Calculated properties

## Pd2CuZn in Fm-3m
r2SCAN results
C11: 213 GPa
C12: 148 GPa
C44: 94.9 GPa

## MoNiIr2 in Pmmn
r2SCAN results
C44: 132 GPa
C55: 117 GPa
C66: 117 GPa

## BiO(IO3) in #29
r2SCAN+rVV10 and r2SCAN results
C11: 119 GPa
C12: 47.2 GPa
C13: 42.6 GPa
C22: 101 GPa
C23: 41.8 GPa
C33: 129 GPa

## HfCuGa in #194
r2SCAN results
C11: 260 GPa
C12: 85.4 GPa
C13: 99.4 GPa
C33: 189 GPa
C44: 89.7 GPa

## Ca3Ag3Zn8 in Immm
r2SCAN results
C44: 24.5 GPa
C55: 26.6 GPa
C66: 39.8 GPa

## KHg(CN)2I in #63
r2SCAN+rVV10 results
C44: 7.2 GPa
C55: 16.5 GPa
C66: 6.0 GPa

## V2Se3 in P-1
r2SCAN results
C44: 46.0 GPa
C55: 44.5 GPa
C66: 44.6 GPa
C14: 2.4 GPa
C15: -5.1 GPa
C16: 1.0 GPa

## K(NH3)2NH2 in #20
r2SCAN+rVV10 results
C44: 9.7 GPa
C55: 12.4 GPa
C66: 9.6 GPa

## ordered Ba0.5Sr1.5Ge in #26
r2SCAN results
C11: 53.7 GPa
C12: 21.6 GPa
C13: 15.3 GPa
C22: 51.1 GPa
C23: 19.9 GPa
C33: 44.2 GPa

## IrAgB in #43
r2SCAN results
C44: 50.1 GPa
C55: 119 GPa
C66: 84.7 GPa

## Ca5AgO6 in #12
r2SCAN results
C44: 59.0 GPa
C55: 66.2 GPa
C66: 58.9 GPa
C15: 10.7 GPa
C25: 5.4 GPa
C35: 15.5 GPa

## Ni3Zn2Ga2 in #166
r2SCAN results
C11: 260 GPa
C12: 120 GPa
C13: 81.7 GPa
C33: 219 GPa
C44: 57.5 GPa
C14: -1.0 GPa

## Re2SbO6 in #15
r2SCAN results
C44: 189 GPa
C55: 81.2 GPa
C66: 88.8 GPa
C15: -32.9 GPa
C25: -14.4 GPa
C35: -36.3 GPa